Ti2VO5(OH) (P21/c)
functional: r2SCAN+U
compression modulus: 170 GPa

F₆K₂RbZn (P2₁/c)
functional: r2SCAN meta-GGA
site-projected magnetic moment of Zn: 0.29 μB